Computed values

- Zn$_{2}$SiO$_{4}$-V: r²SCAN unit cell volume (Z = 8) 555.8 Å³